FePdCl5 (C2/c)
functional: hybrid DFT (HSE06)
calculated direct band gap: 2.10 eV

Ba4Mn3O10 (Cmce)
functional: r2SCAN+U
√⟨u_a²⟩ of O at 298 K: 0.085 angstrom
u<sub>rms</sub>(O) along b at 298 K: 0.085 angstrom
rms displacement of O along c at 298 K: 0.091 angstrom

HgBeP (P63/mmc)
functional: DFT (PBEsol)
E<sub>form</sub>: 0.08 eV/atom

hexagonal YHf<sub>3</sub>N<sub>4</sub> (P6<sub>3</sub>/mmc)
functional: DFT (r2SCAN)
elastic shear modulus: 163 GPa
Young's modulus E: 400 GPa

monoclinic Ca<sub>5</sub>AgO<sub>6</sub> (C2/m)
functional: hybrid DFT (HSE06)
calculated direct band gap: 1.69 eV

LaPt4Cu (P-6m2)
functional: DFT (r2SCAN)
lanthanum 5d density of states at the Fermi energy per eV per lanthanum atom: 0.31
lanthanum 4f density of states at the Fermi energy per eV per lanthanum atom: 0.047
platinum 5d density of states at the Fermi energy per eV per platinum atom: 0.93
copper 3d density of states at the Fermi energy per eV per copper atom: 0.30

monoclinic Y<sub>8</sub>Cu<sub>3</sub>Si<sub>3</sub>S<sub>21</sub> (P2<sub>1</sub>)
functional: DFT (r2SCAN)
average volume per atom: 20.9 Å3/atom

Sc5Ni4Zn (P4/mmm)
functional: TASK
electronic density of states near the Fermi level (within about 0.2 eV): 0.627 states/eV per atom

glassy Zr<sub>0.54</sub>La<sub>0.46</sub>O<sub>1.49</sub>N<sub>0.18</sub>
functional: r2SCAN+rVV10
remark: a learned potential made the glass
mass density: 5.87 g/cm³

monoclinic Tl<sub>2</sub>Ni<sub>2</sub>NpS<sub>4</sub> (C2/m)
functional: DFT (r2SCAN)
electron effective mass along the b axis: 2.0 m₀
electron effective mass at 4° from the normal to the bc plane: 2.5 m₀
effective electron mass at 4° to the c direction: 7.4 m₀

rhombohedral Pt<sub>3</sub>AgB (R-3m)
functional: DFT (r2SCAN)
worst-axis resistivity scaling figure of merit ρ<sub>0</sub> × λ: 13.5 ×10⁻¹⁶ Ω m²

cubic CsCdBr<sub>3</sub>
functional: r2SCAN+rVV10
number of electrons in occupied 5p states per Cs atom: 6.0
barycentre of the filled part of the Cs 5p band referenced to the valence band edge E<sub>v</sub>: -6.47 eV
number of electrons in occupied 4d states per Cd atom: 10
barycentre of the filled part of the Cd 4d band referenced to the valence band edge E<sub>v</sub>: -7.29 eV
number of electrons in occupied 4p states per Br atom: 5.7
barycentre of the filled part of the Br 4p band referenced to the valence band edge E<sub>v</sub>: -1.17 eV